Simulation summary

lithium(111) on hexagonal molybdenum disulfide (0001) | r2SCAN+rVV10 (remark: this method failed a lab check: work of separation) | W_sep 1.06 J/m2
Fm-3m LaTe(100) on I-4 BPO4(100) | r2SCAN+rVV10 (remark: this method failed a lab check: work of separation) | W_sep 0.590 J/m2
SrIn2P2(10-12) on BaCu4S3(010), lattice match 2 | r2SCAN+rVV10 | W_sep 1.03 J/m2 | smallest cross-interface atomic separation 2.23 Å | interface dipole Δ 1.70 eV
Ba2ZnAs2(010) on KPrTe2(10-14) | r2SCAN+rVV10 | W_sep 0.73 J/m2 | smallest cross-interface atomic separation 3.34 Å | interface dipole Δ -1.22 eV
P63/mcm Hf5Si3(10-10) on Fm-3m SnTe(110) | r2SCAN+rVV10 (remark: this method failed a lab check: work of separation) | W_sep 2.38 J/m2
aluminum antimonide (110) on copper gallium sulfide (110) | r2SCAN+rVV10 | W_sep 0.606 J/m2 | smallest cross-interface atomic separation 2.29 Å | interface dipole Δ -0.451 eV
ScPd3(111) on lanthanum hexaboride (111) | r2SCAN+rVV10 | W_sep 3.51 J/m2 | smallest cross-interface atomic separation 2.26 Å | work function of ScPd3 minus that of LaB6 0.53 eV
copper indium diselenide (101) on scandium tantalate (010) | r2SCAN+rVV10 | W_sep 0.463 J/m2 | smallest cross-interface atomic separation 2.31 Å | interface dipole Δ 0.649 eV
Au(111) on W2C(111) (ζ-Fe2N structure) | r2SCAN+rVV10 | W_sep 2.89 J/m2 | W_ad (capped at 2γ_metal) 2.45 J/m2 | wetting angle 0 degrees | interfacial separation 1.76 Å
zirconium dodecaboride (100) on tetragonal zirconia(001) | r2SCAN+rVV10 (remark: this method failed a lab check: work of separation) | W_sep 2.29 J/m2
aluminum antimonide (110) on ScNiSb(110) | r2SCAN+rVV10 | W_sep 2.05 J/m2 | smallest cross-interface atomic separation 2.60 Å | interface dipole Δ 0.105 eV
bismuth silicon oxide (110) on silver orthosilicate (111) | r2SCAN+rVV10 | W_sep 0.805 J/m2 | smallest cross-interface atomic separation 2.35 Å | interface dipole Δ -0.898 eV